{"formula": "LiZnSb", "sg": "F-43m", "xc": "DFT-PBEsol", "volume of the unit cell [Å³]": 248.3, "number of formula units Z": 4}
{"formula": "Co3Ag", "sg": "P-6m2", "xc": "PET-OMat-S (machine-learned potential)", "volume of the unit cell (Z = 1) [Å³]": 50.79}
{"formula": "V2P2O7", "sg": "C2/m", "xc": "r²SCAN+U", "volume of the unit cell [Å³]": 246.8, "number of atoms in the cell": 22}
{"formula": "K3TlO3", "sg": "C2/m", "xc": "DFT-PBE", "volume of the unit cell (Z = 4) [Å³]": 600.3}